With DFT (PBEsol), we obtain for iron platinum (space group R-3m) a net moment of 3.15 μB per formula unit. With r2SCAN+U, we obtain for nickel gold zirconium oxide (NiAu2ZrO4) (space group Pm) (remark: the magnetic order is undecided) a total magnetic moment of 1.42 μB per formula unit. With r2SCAN meta-GGA, we obtain for SnAl2In6ZnN10 (space group P2_1) a magnetic moment of 0.00 μB/formula unit. Calculations on the Hf-Mn-Co-Ga compound Hf4Mn3Co2Ga3 (space group C2/m) with r2SCAN meta-GGA yield a net moment of 3.46 μB per formula unit. With r2SCAN+rVV10, we obtain for lanthanum hafnium niobium oxide (LaHfNbO5) (space group P2_1) a net magnetic moment per formula unit of 0.00 μB. Calculations on RhPt6Ag3 (space group P3m1) with AM05 yield a net moment of 0.24 μB per formula unit. With r2SCAN meta-GGA, we obtain for the Zr-Ni-Zn compound ZrNi15Zn4 (space group P4/mmm) a total spin moment of 5.8 μB/formula unit. With r2SCAN meta-GGA, we obtain for lithium ytterbium erbium fluoride (Li2YbErF8) (space group I-4) (remark: 4f moments left out; another spin order may be lower) a total spin moment of 3.0 μB per formula unit. With r2SCAN meta-GGA, we obtain for Zr6ON4H2 (space group R-3m) a magnetic moment per formula unit of 0.00 μB. Calculations on the Nd-Th-Al compound NdThAl4 (space group P6/mmm) with r2SCAN meta-GGA (remark: 4f moments left out) yield a magnetic moment of 0.00 μB/formula unit. With r2SCAN meta-GGA, we obtain for half-Heusler CoNbGe a net moment of 0.00 μB per formula unit. With r2SCAN meta-GGA, we obtain for scandium nickel silicide (Sc3Ni2Si3) (space group Cmcm) a total spin moment of 0.00 μB/formula unit. With rev-vdW-DF2, we obtain for MnFeSe2 (space group P-4m2) (remark: other calculations of this phase find no net moment) a total magnetic moment per formula unit of 3.03 μB. Calculations on perovskite potassium magnesium fluoride (space group Pm-3m) with r2SCAN meta-GGA yield a magnetic moment of 0.00 μB per formula unit. With r2SCAN+U, we obtain for VSiF6 (space group R-3) a magnetic moment of 3.00 μB per formula unit. With DFT (PBEsol), we obtain for the Pr-Ag-Ga compound PrAg2Ga2 (space group I4/mmm) (remark: another spin order may be lower) a total spin moment per formula unit of 2.35 μB.